At the MACE-MPA-0 (machine-learned potential) level, Li3Ge in Fm-3m shows a unit cell volume (Z = 4) of 241.7 Å³. According to PET-OMat-S (machine-learned potential), ZrSiO4 in P21/c has a unit cell volume of 123.6 Å³, a number of atoms in the cell of 12 and a volume per atom of 10.30 Å³. At the rMS-RPBEl level, ZrTa2 in Fd-3m shows a unit cell volume (24 atoms) of 479.3 Å³ and a volume per atom of 19.97 Å³. According to r2SCAN+rVV10, monoclinic ZnSiO3 pyroxene has a unit cell volume (40 atoms) of 435.2 Å³ and a volume per atom of 10.88 Å³. According to r2SCAN+SOC, TaNb2Si2 in P4/mbm has a unit cell volume of 157.6 Å³ and a number of atoms in the cell of 10. At the r²SCAN level, BiCl3 in Pm-3m shows a unit cell volume of 156.9 Å³, a number of atoms in the cell of 4 and a volume per atom of 39.22 Å³. At the vdW-DF3-opt2 level, Hf2SSe2Te in P3m1 shows a unit cell volume of 151.3 Å³, a number of formula units Z of 1 and a volume per atom of 25.22 Å³. According to r2SCAN+rVV10, SnWO4 in C2/c has a unit cell volume of 343.0 Å³ and a number of formula units Z of 4. At the r²SCAN level, Na3YBi2S6 in C2/m shows a unit cell volume (24 atoms) of 564.2 Å³. At the r²SCAN level, Pb4STeSe2 in P4/mmm shows a unit cell volume of 242.1 Å³ and a number of formula units Z of 1. At the SevenNet-0 (machine-learned potential) level, AgAuSn8 in C222 shows a unit cell volume (20 atoms) of 533.6 Å³. According to r2SCAN+D3(BJ), Ga2Te2Se in Cm has a unit cell volume of 595.7 Å³ and a number of formula units Z of 4.